DFT results

Crystal	Symmetry	Theory	Remark	Shear modulus (Hill average) [GPa]	Young's modulus (Hill average) [GPa]	Highest zone-centre vibration of the computed cell [cm⁻¹]	Energy of mixing from KAgReCl6 and KAgReBr6 in the P312 structure [meV/atom]	Poisson's ratio (Hill average)	Longitudinal speed of sound in a polycrystal [km/s]
KAgReBr$_3$Cl$_3$	P1	MACE-MPA-0 (machine-learned potential)	doubtful: it relaxed to a cell whose proportions differ from the given one's by over 8%	3.88	10.30	302.5	-0.582	0.329	2.014